Computed values

r2SCAN+rVV10 predicts that LiMgPO4 (Pna21) (remark: without LO-TO splitting) has a highest zone-center phonon of 1159 cm⁻¹.
r2SCAN+rVV10 predicts that TmBi2O4Cl (P4/mmm) has a density of 8.82 g/cm³ and an energy above competing phases of -73 meV/atom.
PET-OMAD-S (machine-learned potential) predicts that MgZn3F8 (Immm) has a highest zone-centre vibration of the computed cell of 503.3 cm⁻¹ and an energy of mixing from MgF2 and ZnF2 in the P42/mnm structure of 2.073 meV/atom.
GGA-PBEsol gives Ca2AsCl (R-3m) a formation energy of -1.68 eV per atom.
r²SCAN predicts that LiLaS2 (P3m1) has a magnetic moment of 0.00 μB per atom.
HSE predicts that LiCdBS3 (Cc) has a computed least direct gap of 3.97 eV.
PET-OMat-S+D3(BJ) (machine-learned potential) gives ordered CsYCdTe0.5Se2.5 (Amm2) a shear modulus (Hill average) of 8.27 GPa, a Young's modulus (Hill average) of 22.16 GPa, a highest zone-centre vibration of the computed cell of 210.9 cm⁻¹, an energy of mixing from CsYCdSe3 and CsYCdTe3 in the Cmcm structure of 13.35 meV/atom, a Poisson's ratio (Hill average) of 0.340 and a longitudinal speed of sound in a polycrystal of 2.585 km/s.
GGA-PBE predicts that Rb2BrCl (P4/mmm) has a computed band gap of 4.45 eV.